DFT results

Task: estimate the r²SCAN+U result for AgMn(SO4)2 [C2/m].
Answer: density of states effective mass for electrons 8.1 m_e, effective density of states for electrons at room temperature 5.7e+20 cm^-3, energy of the next same-spin conduction band above the lowest conduction band 2.51 eV, valence-band hole effective mass 3.9 m_e, hole density-of-states effective mass 7.8 m_e and effective DOS N_v (T = 300 K) 5.4e+20 cm^-3